Calculated properties

SrPb(BO3)2 (R-3) / r²SCAN / unit cell volume (hexagonal axes) 379.2 Å³ / number of atoms in the cell 30